{"compound": "MoPt₁₄Zn", "space_group": "P4/mmm", "method": "DFT-r2SCAN", "D(EF) [per eV per atom]": 1.00}
{"compound": "CaPdAs₂", "space_group": "Cmcm", "method": "DFT-r2SCAN", "D(EF) [per eV per atom]": 0.17}
{"compound": "Mg₃Ni₄Al", "space_group": "P4/mmm", "method": "DFT-r2SCAN", "D(EF) [per eV per atom]": 0.39}
{"compound": "CrFe₂CoP₂", "space_group": "Pmc2₁", "method": "DFT-r2SCAN", "D(EF) [per eV per atom]": 0.43}
{"compound": "Nb₅Bi₄", "space_group": "I4/m", "method": "DFT-r2SCAN", "D(EF) [per eV per atom]": 0.49}
{"compound": "ZrPt3Al2", "space_group": "P63/mmc", "method": "DFT-r2SCAN", "D(EF) [per eV per atom]": 0.35}
{"compound": "Ni₄IrSn", "space_group": "C2/m", "method": "DFT-r2SCAN", "D(EF) [per eV per atom]": 0.75}
{"compound": "La2CoAuN", "space_group": "P4/mmm", "method": "DFT-r2SCAN", "D(EF) [per eV per atom]": 0.54}
{"compound": "Ac₂GeTe", "space_group": "R-3m", "method": "r2SCAN+rVV10", "D(EF) [per eV per atom]": 0.050}
{"compound": "TaFeGa", "space_group": "Imma", "method": "DFT-r2SCAN", "D(EF) [per eV per atom]": 0.44}
{"compound": "Y₂Ga₂Te", "space_group": "R-3m", "method": "DFT-r2SCAN", "D(EF) [per eV per atom]": 0.16}
{"compound": "Ba₂ZnIn₇", "space_group": "P-4m2", "method": "DFT-r2SCAN", "D(EF) [per eV per atom]": 0.31}